Calculated properties

hcp Ni (space group P63/mmc), at 300 K | r2SCAN | frequency below which heat is carried (50%): 159 cm-1 | frequency below which heat is carried (90%): 220 cm-1
rhombohedral TaCu3TeS3 (space group R3m, #160), absolute temperature 300 K | r2SCAN | frequency below which heat is carried (50%): 41 cm-1 | frequency below which heat is carried (90%): 61 cm-1
orthorhombic Ta4FeCoO12 (space group Cmmm, #65), absolute temperature 600 K | r²SCAN+U | frequency below which heat is carried (50%): 74 cm-1 | frequency below which heat is carried (90%): 287 cm-1
triclinic tribarium tungstate (space group P-1, #2), absolute temperature 300 K | r2SCAN | frequency below which heat is carried (50%): 40 cm-1 | frequency below which heat is carried (90%): 319 cm-1
rhombohedral ScY3S6 (space group R-3, #148), absolute temperature 300 K | r2SCAN | frequency below which heat is carried (50%): 45 cm-1 | frequency below which heat is carried (90%): 110 cm-1
tetragonal CrGaPdO6 (space group P4_2nm, #102), absolute temperature 600 K | r2SCAN | frequency below which heat is carried (50%): 87 cm-1 | frequency below which heat is carried (90%): 218 cm-1
rhombohedral LaAl3B4O12 (space group R32, #155), absolute temperature 300 K | r2SCAN | frequency below which heat is carried (50%): 101 cm-1 | frequency below which heat is carried (90%): 260 cm-1
rhombohedral RhScCa3O6 (space group R-3c, #167), absolute temperature 600 K | r2SCAN | frequency below which heat is carried (50%): 98 cm-1 | frequency below which heat is carried (90%): 309 cm-1
orthorhombic Mg2GaO5B (space group Pbam, #55), absolute temperature 300 K | r2SCAN | frequency below which heat is carried (50%): 107 cm-1 | frequency below which heat is carried (90%): 275 cm-1
rhombohedral IrNi2MgO6 (space group R3, #146), absolute temperature 600 K | r²SCAN+U | frequency below which heat is carried (50%): 69 cm-1 | frequency below which heat is carried (90%): 131 cm-1
RhBO3 (space group R-3c), at 300 K | r2SCAN | frequency below which heat is carried (50%): 120 cm-1 | frequency below which heat is carried (90%): 220 cm-1
orthorhombic CrYGeO5 (space group Pbam, #55), absolute temperature 600 K | r²SCAN+U | frequency below which heat is carried (50%): 75 cm-1 | frequency below which heat is carried (90%): 252 cm-1
spinel cadmium dichromium tetraoxide (space group Fd-3m, #227), absolute temperature 600 K | r²SCAN+U | frequency below which heat is carried (50%): 80 cm-1 | frequency below which heat is carried (90%): 283 cm-1
orthorhombic RbSr4B3O9 (space group Ama2, #40), absolute temperature 600 K | r2SCAN | frequency below which heat is carried (50%): 43 cm-1 | frequency below which heat is carried (90%): 179 cm-1
monoclinic MnBa3Sb2O9 (space group C2/c, #15), absolute temperature 300 K | r²SCAN+U | frequency below which heat is carried (50%): 60 cm-1 | frequency below which heat is carried (90%): 344 cm-1
hexagonal LaBaSi4N7 (space group P6_3mc, #186), absolute temperature 600 K | r2SCAN | frequency below which heat is carried (50%): 63 cm-1 | frequency below which heat is carried (90%): 461 cm-1